DFT results

Compound & Symmetry & Theory & Energy offset between the first and second valence bands [eV] \\
\hline
(PH4)(HI2) & #8 & r2SCAN+rVV10 & 0.23 \\
MgNbOsGa & #216 & r2SCAN & 0.00 \\